DFT results

r²SCAN run on Sc₆BeZnN₂ (space group Fm3̄m) finished: ΔHf = -0.99 eV per atom
r²SCAN run on Ni5CdP3 (space group Cmcm) finished: ΔHf = -0.37 eV per atom
r²SCAN run on Pb₃Bi₂Te₆ (space group R3̄m) finished: ΔHf = -0.40 eV per atom
r²SCAN run on Na₂AgH₃ (space group Cmc2₁) finished: ΔHf = -0.16 eV per atom